We ran r²SCAN on Sc4AuS2 in Cmcm and found that its energy above the hull (EAH) is 12 meV/atom, its crystal binding energy relative to isolated atoms is 5.14 eV atom⁻¹, its electronic DOS g(EF) is 0.43 per eV per atom, its γ_bare is 7.14 mJ/(mol K²), its ρ_calc is 5.30 g/cm3 and its DFT+SOC formation energy is -1.522 eV atom⁻¹.
We ran r²SCAN on Sn2Sr3 in #127 and found that its energy above the hull (EAH) is 73 meV/atom, its crystal binding energy relative to isolated atoms is 3.08 eV atom⁻¹, its electronic DOS g(EF) is 0.59 per eV per atom, its γ_bare is 6.95 mJ/(mol K²), its ρ_calc is 4.45 g/cm3 and its DFT+SOC formation energy is -0.700 eV atom⁻¹.
We ran r²SCAN on TaMoGaC in P-6m2 and found that its energy above the hull (EAH) is 89 meV/atom, its crystal binding energy relative to isolated atoms is 6.36 eV atom⁻¹, its electronic DOS g(EF) is 0.38 per eV per atom, its γ_bare is 3.56 mJ/(mol K²), its ρ_calc is 10.81 g/cm3 and its DFT+SOC formation energy is -0.347 eV atom⁻¹.
When MnCdO2 in #166 (element: O) is calculated with r²SCAN+U, harmonic, the frequency of the most unstable phonon mode from r²SCAN+U (negative, or 0 if all modes are stable) is 0 cm⁻¹, the upper limit of the r²SCAN+U phonon spectrum is 495 cm⁻¹, the average phonon frequency (r2SCAN+U) is 243 cm⁻¹, the upper limit over lower limit of the lowest-frequency gap in the r2SCAN+U phonon spectrum (set to 1 without a gap) is 1, the phonon zero-point energy EZP from r2SCAN with a Hubbard U correction is 45.1 meV/atom and the phonon entropy at 298 K calculated with r²SCAN+U is 103.2 J/(mol K).
When Ba2WTiO6 in Fm-3m (on the lattice of Sr2WTiO6) is calculated with PBEsol+DMFT, the Sommerfeld constant is 8.28 mJ/(mol K²).
We ran r²SCAN+rVV10 on BiLa6Sb2Se3 in #12 and found that its energy above the hull (EAH) is 10 meV/atom, its crystal binding energy relative to isolated atoms is 5.33 eV atom⁻¹, its electronic DOS g(EF) is 0.45 per eV per atom, its γ_bare is 12.7 mJ/(mol K²), its ρ_calc is 6.66 g/cm3 and its DFT+SOC formation energy is -1.856 eV atom⁻¹.
We ran r²SCAN+rVV10 on ThAc2LaP4 in #10 and found that its energy above the hull (EAH) is 6 meV/atom, its crystal binding energy relative to isolated atoms is 5.83 eV atom⁻¹, its electronic DOS g(EF) is 0.24 per eV per atom, its γ_bare is 4.48 mJ/(mol K²), its ρ_calc is 6.93 g/cm3 and its DFT+SOC formation energy is -1.770 eV atom⁻¹.
We ran r²SCAN on HfSc2N3 in #164 and found that its energy above the hull (EAH) is 13 meV/atom, its crystal binding energy relative to isolated atoms is 6.95 eV atom⁻¹, its electronic DOS g(EF) is 0.17 per eV per atom, its γ_bare is 2.46 mJ/(mol K²), its ρ_calc is 7.52 g/cm3 and its DFT+SOC formation energy is -2.149 eV atom⁻¹.
We ran r²SCAN+U+rVV10 on Fe(N2H5)2(SO4)2 in P-1 and found that its phonon entropy at 50 K is 22 J/(mol K), its phonon entropy at 100 K is 80 J/(mol K), its phonon entropy at 200 K is 198 J/(mol K), its phonon entropy at 298 K is 298 J/(mol K), its phonon entropy at 600 K is 538 J/(mol K) and its phonon entropy at 1000 K is 770 J/(mol K).
When InIrRhZr in #119 is calculated with r²SCAN, the energy above the hull (EAH) is 0.0 meV/atom, the crystal binding energy relative to isolated atoms is 5.96 eV atom⁻¹, the electronic DOS g(EF) is 0.25 per eV per atom, the γ_bare is 2.32 mJ/(mol K²), the ρ_calc is 12.25 g/cm3 and the DFT+SOC formation energy is -0.790 eV atom⁻¹.
When Mn4YC4 in #87 is calculated with r²SCAN, harmonic, at constant volume, the constant-volume heat capacity at 298 K (r2SCAN, harmonic approximation) is 168.3 J/(mol K).
When CsSbO5H4 in #2 is calculated with r²SCAN, the phonon entropy at 50 K is 29 J/(mol K), the phonon entropy at 100 K is 68 J/(mol K), the phonon entropy at 200 K is 138 J/(mol K), the phonon entropy at 298 K is 196 J/(mol K), the phonon entropy at 600 K is 328 J/(mol K) and the phonon entropy at 1000 K is 441 J/(mol K).
When RuAl3 in Pmmn (on the lattice of AgAl3) is calculated with PBEsol+DMFT, the Sommerfeld constant is 7.240 mJ/(mol K²).
We ran r²SCAN on Pd2Ni2Ti2HfAs4 in #6 and found that its energy above the hull (EAH) is 37 meV/atom, its crystal binding energy relative to isolated atoms is 4.82 eV atom⁻¹, its electronic DOS g(EF) is 0.20 per eV per atom, its γ_bare is 5.2 mJ/(mol K²), its ρ_calc is 8.57 g/cm3 and its DFT+SOC formation energy is -0.754 eV atom⁻¹.
We ran r²SCAN on molybdenum (Mo) and found that its Cv(50 K) is 3.8 J/(mol K), its Cv(100 K) is 13.7 J/(mol K), its Cv(200 K) is 21.2 J/(mol K), its Cv(298 K) is 23.1 J/(mol K), its Cv(600 K) is 24.5 J/(mol K) and its Cv(1000 K) is 24.8 J/(mol K). In experiments on it, the heat capacity is 5.68 cal/(mol K) (bcc, 293 K).
When LaBaSbO5 in #62 is calculated with PET-MAD, harmonic, on a structure that the potential relaxed and DFT didn't, the upper-to-lower edge frequency ratio of the lowest phonon band gap (machine-learning potential, 1 if no gap) is 1, the zero-point vibrational energy (ZPVE) from a machine-learning interatomic potential is 55.9 meV/atom and the vibrational entropy at 298 K by a learned potential is 188.0 J/(mol K).